crystal	symmetry	method	result
Tl3Y2NpTe6	C2/m	r2SCAN+rVV10	me* along a 0.38 m_0; electron effective mass along b 0.40 m_0; out-of-plane (⊥ ab) electron effective mass m* 41 m_0
monoclinic GaGeS3	C2/m	r2SCAN+rVV10	electron effective mass along b 0.21 m_0; effective mass mn* for electrons 22° away from [101] 0.65 m_0; effective mass mn* for electrons 2° away from [10−1] 1.6 m_0
Mo3N2Cl11	Pca21	r2SCAN+U+rVV10	me*[001] 15 m_0; electron effective mass along b 27 m_0; me* along a 39 m_0
monoclinic In2CaF6	C2/c	r2SCAN meta-GGA	electron effective mass at 3° from the c axis 0.72 m_0; electron effective mass along b 3.7 m_0; CB effective mass me* at 3° from the a* direction 5.6 m_0
trigonal Pb2CaRb3Cl9	P-3m1	r2SCAN+rVV10	effective mass of electrons in the (001) plane 0.71 m_0; me*[001] 1.5 m_0
MgAl2O4	R3m	r2SCAN meta-GGA	effective mass of electrons in the (001) plane 0.42 m_0; me*[001] 0.81 m_0
monoclinic PbTl2Cl8	C2/m	r2SCAN+rVV10	electron effective mass me* at 7° from a 0.39 m_0; electron effective mass along b 0.66 m_0; electron mass 7° off the ab-plane normal 2.5 m_0
monoclinic Hg2Ag2Te3O12	P21/c	r2SCAN meta-GGA	CB effective mass me* at 8° from the a* direction 0.29 m_0; electron effective mass along b 0.38 m_0; electron effective mass at 8° from the c axis 0.49 m_0
monoclinic BaGeO3 (barium metagermanate)	C2/c	r2SCAN meta-GGA	electron mass 20° off the ab-plane normal 0.46 m_0; electron mass transverse to that direction 0.44 m_0
monoclinic ThCu2K2Te4	C2/m	r2SCAN+rVV10	electron effective mass along b 0.40 m_0; electron effective mass at 2° from the c axis 0.42 m_0; CB effective mass me* at 2° from the a* direction 4.0 m_0
Ag2OF3	P-1	r2SCAN+rVV10	me* along a 0.45 m_0; effective mass of electrons at an angle of 18° to the crystallographic b axis 8.5 m_0
monoclinic CrCs2Se2S	C2/c	r2SCAN+rVV10	electron mass 2° off the ab-plane normal 1.1 m_0; electron effective mass along b 4.6 m_0; electron effective mass me* at 2° from a 18 m_0
monoclinic CoCd2BaF8	P2/m	r2SCAN+U	electron effective mass along b 0.49 m_0; effective mass mn* for electrons 6° away from [101] 0.52 m_0; effective mass mn* for electrons 2° away from [10−1] 0.56 m_0
Ag2MgF8	P21/c	r2SCAN meta-GGA	effective mass mn* for electrons 29° away from [101] 0.88 m_0; effective mass mn* for electrons 10° away from [10−1] 2.5 m_0
RbTiI3	C2/m	r2SCAN+U+rVV10	electron effective mass at 13° from the c axis 24 m_0; CB effective mass me* at 13° from the a* direction 36 m_0; electron effective mass along b 46 m_0
monoclinic PuKO3Cl	P21/m	r2SCAN meta-GGA	electron effective mass along b 10 m_0
rhombohedral Cs2CdSe2O6	R-3m	r2SCAN meta-GGA	effective mass of electrons in the (001) plane 0.51 m_0; me*[001] 2.6 m_0
tetragonal UK5Br8	I-4	r2SCAN+U	me*[001] 45 m_0
RbLiPu2Se4	Cmcm	r2SCAN+rVV10	me* along a 5.2 m_0; me*[001] 31 m_0
triclinic C7H10AgN3O3	P-1	r2SCAN+rVV10	electron effective mass at 3° from the c axis 2.6 m_0; effective mass mn* for electrons 22° away from [110] 12 m_0; effective mass mn* for electrons 21° away from [1−10] 35 m_0
orthorhombic CuP2Se	Pbca	r2SCAN+rVV10	me* along a 0.48 m_0; me*[001] 0.71 m_0; electron effective mass along b 0.82 m_0
C3H3O2Br	Cmc21	r2SCAN+rVV10	me*[001] 4.5 m_0; me* along a 5.0 m_0; electron effective mass along b 10 m_0
C17H16BrNO3S	P-1	r2SCAN+rVV10	effective mass of electrons at an angle of 13° to the crystallographic b axis 15 m_0; electron mass 16° off the ab-plane normal 33 m_0
trigonal CaAg2Rb3F9	P-3m1	r2SCAN meta-GGA	effective mass of electrons in the (001) plane 3.0 m_0; me*[001] 19 m_0